Simulation summary

crystal; space group; method; remark; result
ordered Nb2Al0.5Ga0.5; Cmmm, no. 65; GGA-PBEsol; -; cell volume V (12 atoms) 202.4 Å³
HgAgSeF; Pmma, no. 51; r²SCAN; -; "volume of the unit cell 172.9 Å³; number of atoms in the cell 8"
IO2F; Cc; rVV10; -; unit-cell volume (Z = 4) 254.5 Å³
anticotunnite lithium oxide; -; DFT-LDA; -; "unit cell volume 89.59 Å³; number of formula units Z 4"
magnesium silicon phosphide; Cm, no. 8; PET-OMAD-S+D3(BJ) (machine-learned potential); -; "cell volume 323.5 Å³; number of atoms in the cell 16; volume per atom 20.22 Å³"
Ta3K2Se9; Amm2, no. 38; r²SCAN; -; "cell volume 828.2 Å³; number of formula units Z 2; volume per atom 29.58 Å³"
TiSn2SSe5; P3m1, no. 156; rVV10; -; "unit-cell volume 227.0 Å³; number of atoms in the cell 9"
Sc2MnCdC; P4/mmm; PET-OMat-S (machine-learned potential); not the ground state; "unit cell volume 80.54 Å³; number of formula units Z 1; volume per atom 16.11 Å³"